PBEsol predicts that ordered Sr0.5Ca0.5RuO3 (space group #123) (remark: doubtful) has an optical reflectivity at a wavelength of 589 nm of 11.79 %, a refractive index n (λ = 589 nm) of 1.987, an optical constant k at λ = 589 nm of 0.298 and a refractive index n (λ = 193 nm) of 1.917. LDA predicts that KBaBi (space group F-43m) has a frequency of the lowest Γ-point optical mode (negative values denote imaginary frequencies) of 84.19 cm^-1 and a double refraction (ne − no) of 0.000. r2SCAN gives Co2RhSe4 (space group P-1) an elastic constant C44 of 66.7 GPa, an elastic constant C55 of 53.4 GPa, an elastic constant C66 of 55.0 GPa, an elastic constant C14 of -6.0 GPa, an elastic constant C15 of 19.0 GPa and an elastic constant C16 of 0.2 GPa. r2SCAN+rVV10 gives Ba2HOBr (space group #67) a mean atoms-in-molecules (AIM) charge on Ba of 1.47 e, a mean atoms-in-molecules (AIM) charge on O of -1.40 e, a mean atoms-in-molecules (AIM) charge on H of -0.70 e and a mean atoms-in-molecules (AIM) charge on Br of -0.83 e. r2SCAN predicts that Sr5Al4 (space group #12) has a Re εr at 633 nm wavelength of -4.4 and an imaginary permittivity ε″ at 633 nm of 14. r2SCAN gives La5InS8 (space group #82) an ordinary refractive index of 2.885 and a refractive index nc (E ∥ c) of 2.843. r2SCAN predicts that Ba8PdAu2In (space group #10) has a maximum ρλ over the transport axes of 46.0 ×10⁻¹⁶ Ω m². HSE06 gives In3Se4 (space group P-43m) a formation energy per atom of -0.5 eV/atom. r2SCAN predicts that Ca(HSeO3)2·H2O (space group #2) (evaluated at temperature T = 300 K) has a phononic part of the thermal conductivity of 1.8 W/m·K, a lattice contribution to thermal conductivity in the isotopically pure limit of 1.8 W/m·K, a κL at 100 nm grain size of 1.6 W/m·K, a thermal diffusivity α (lattice only) of 0.83 mm²/s and a constant-volume volumetric heat capacity ρc_v of 2.16 MJ/(m³ K). r2SCAN predicts that K3TaS4 (space group I-43m) has a formation energy per atom of -1.5 eV/atom. r2SCAN predicts that neutral V_{W} in double perovskite Sr2CaWO6 (space group #14) (μ_W at the W-rich limit) has a change in net magnetisation of 0.0 Bohr magnetons. r2SCAN + spin-orbit coupling predicts that holes in CaHfSiO5 (space group #15) has a maximum PF/τ at 300 K of 30 ×10¹⁰ W/(m K² s), a maximum PF/τ at 600 K of 35 ×10¹⁰ W/(m K² s) and a maximum PF/τ at 900 K of 37 ×10¹⁰ W/(m K² s). r2SCAN gives Zr6FeRh5 (space group #65) a mean atoms-in-molecules (AIM) charge on Zr of 1.52 e, a mean atoms-in-molecules (AIM) charge on Fe of -0.96 e and a mean atoms-in-molecules (AIM) charge on Rh of -1.63 e. HSE06 gives Cs2CeCu3F12 (space group #166) a calculated Eg (direct) of 3.25 eV. HSE06 + spin-orbit coupling predicts that n-type carriers in AgIn5Se8 (space group #111) has a S (300 K, doping 1e+18 cm⁻³) of -249 μV/K, a S (300 K, doping 1e+19 cm⁻³) of -92 μV/K and a S (300 K, doping 1e+20 cm⁻³) of -25 μV/K. HSE06 predicts that tin tetrafluoride (space group #139) has a calculated energy band gap of 5.4 eV. r2SCAN gives thulium oxysulfide (space group #164) (evaluated at temperature T = 600 K) a cutoff frequency for 50% of the phonon heat transport in 100 nm grains of 88 cm^-1 and a cutoff frequency for 90% of the phonon heat transport in 100 nm grains of 187 cm^-1. r2SCAN+U predicts that the (101) surface of WOF3 (space group #19) (F termination above half a plane of F, F, F and W) has an occupied surface-state level above the bulk VBM of 0.93 eV and a directionally averaged tensile surface stress of -0.2 N/m. HSE06 predicts that BaSrCa2P2O (space group #107) (under uniaxial strain of +1% in the [001] direction) has an atomic volume of 25 Å³ per atom. r2SCAN, against HSE06's band edges predicts that Mn_{Si} in 6H-carborundum has an EC − ED of 1.40 eV, a depth of the deepest manganese defect level of 1.40 eV and an acceptor energy level EA measured from the top of the valence band of 1.96 eV. r2SCAN gives Hf3TiAs2P2 (space group P3m1) an ωp of 2.76 eV, a Fermi velocity vF (rms) of 4.35 ×10⁵ m/s, a ρ0 × λ of 30.8 ×10⁻¹⁶ Ω m², a lowest plasma frequency ωp of 2.03 eV, a maximum plasma frequency of 3.06 eV and a ρ × λ (best axis) of 25.7 ×10⁻¹⁶ Ω m². TM predicts that the (110) surface of Sr2AgBi (space group Fm-3m) (5.6 Å film) has an electron work function of 3.0 eV. MACE-MPA-0 (machine-learned potential) gives Rh6PdCu (space group #12) a frequency of the lowest Γ-point optical mode (negative values denote imaginary frequencies) of 109.0 cm^-1. r2SCAN+rVV10 predicts that C16H14 (space group #15) has an occupation n_2p per C atom of 3.0, a C 2p-band center vs. VBM (occupied states) of -4.03 eV, an occupation n_1s per H atom of 0.7 and a H 1s-band center vs. VBM (occupied states) of -5.81 eV. r2SCAN gives CoNiCuAl2 (space group #156) a frequency of the lowest Γ-point optical mode (negative values denote imaginary frequencies) of 143.7 cm^-1. r2SCAN gives ZrNi15Si4 (space group P4/mmm) a Re εr at 633 nm wavelength of -10 and an imaginary permittivity ε″ at 633 nm of 32. HSE06 predicts that H_{i} in ordered CuInSe1.5S0.5 (space group #5) has a charge-state transition level (+1/0) referenced to the VBM of 0.88 eV and a charge-state transition level (+1/0) under the CBM of 0.00 eV. PBEsol predicts that Ba3HfTi2O9 (space group #38) (biaxially strained by -2.25% in the (010) plane) has a me* of 1.55 m₀. r2SCAN predicts that Y4CS3 (space group #139) has an elongation of the Wulff polyhedron of 1.24, a flatness of the equilibrium crystal shape of 1, a proportion of the equilibrium particle surface occupied by the dominant facet type of 61 %, a ⟨γ⟩_Wulff of 0.77 J/m2, a nanoparticle formation energy (size 5 nm) of -1.742 eV/atom and a sphericity of the Wulff shape of 0.83. r2SCAN+rVV10 predicts that CaSn4Te5 (space group #71) has a compression modulus of 46 GPa. PET-OMAD-S+D3(BJ) (machine-learned potential) gives Hg7S6Se (space group #160) a frequency of the lowest Γ-point optical mode (negative values denote imaginary frequencies) of 12.62 cm^-1. HSE06 predicts that TaMo4 (space group #87) (+3.6% (001) biaxial strain, out-of-plane dimension fixed) has a frequency of the lowest Γ-point optical mode (negative values denote imaginary frequencies) of 139.4 cm^-1.